| formula | space group | functional | result |
|---|---|---|---|
| trigonal CsYSeS | P-3m1, trigonal | r2SCAN+rVV10 | electron effective mass 0.51 electron masses |
| trigonal Ti2C | R-3m, rhombohedral | r2SCAN meta-GGA | density 4.52 g/cm³; cohesive energy 6.39 eV/atom; states at Fermi level 0.671 per eV per atom |